CuAlO(AsO4) (P21/c) by r2SCAN => Cv (T = 50 K) 20.8 J/(mol K), Cv (T = 100 K) 56.8 J/(mol K), Cv (T = 200 K) 107.2 J/(mol K), Cv (T = 298 K) 138.4 J/(mol K), Cv (T = 600 K) 178.4 J/(mol K), Cv (T = 1000 K) 191.2 J/(mol K)
SrMgIn3 (I-4m2) by r2SCAN => Cv (T = 50 K) 62.0 J/(mol K), Cv (T = 100 K) 98.5 J/(mol K), Cv (T = 200 K) 117.0 J/(mol K), Cv (T = 298 K) 121.0 J/(mol K), Cv (T = 600 K) 124.0 J/(mol K), Cv (T = 1000 K) 124.5 J/(mol K)